First-principles data

* rock-salt YP: phonons alone in r²SCAN, at 300 K r2SCAN electron mean free path at 300 K 31.5 nm
* SrRh$_2$Ga$_2$ [I4/mmm]: phonons alone in r²SCAN, at 300 K r2SCAN electron mean free path at 300 K 17.2 nm
* MgZrRh2 [Fm-3m]: phonons alone in r²SCAN, at 300 K r2SCAN electron mean free path at 300 K 27.0 nm
* LaCuGa3 [I4mm]: phonons alone in r²SCAN, at 300 K r2SCAN electron mean free path at 300 K 9.8 nm
* Pd$_3$Cu$_2$Zn [P$\bar{3}$m1]: phonons alone in r²SCAN, at 300 K r2SCAN electron mean free path at 300 K 55.1 nm
* MgNbB$_4$ [P6/mmm]: phonons alone in r²SCAN, at 300 K r2SCAN electron mean free path at 300 K 7.6 nm
* Zr$_2$TlC [P6$_3$/mmc]: phonons alone in r²SCAN, at 300 K r2SCAN electron mean free path at 300 K 14.7 nm
* SrPdGe$_2$ [Cmcm]: phonons alone in r²SCAN, at 300 K r2SCAN electron mean free path at 300 K 4.6 nm
* ThSbAs [P4/nmm]: phonons alone in r²SCAN, at 300 K r2SCAN electron mean free path at 300 K 13.9 nm
* SrIn$_2$ [P6$_3$/mmc]: phonons alone in r²SCAN, at 300 K r2SCAN electron mean free path at 300 K 32.5 nm
* YMgNiAl3 [Cmcm]: phonons alone in r²SCAN, at 300 K r2SCAN electron mean free path at 300 K 14.5 nm
* ordered Zr$_{0.5}$Ti$_{1.5}$As [I4mm]: phonons alone in r²SCAN, at 300 K r2SCAN electron mean free path at 300 K 5.5 nm
* ScGaAl$_3$ [Cmmm]: phonons alone in r²SCAN, at 300 K r2SCAN electron mean free path at 300 K 14.1 nm
* Ti$_6$CO$_2$ [P$\bar{3}$1m]: phonons alone in r²SCAN, at 300 K r2SCAN electron mean free path at 300 K 1.4 nm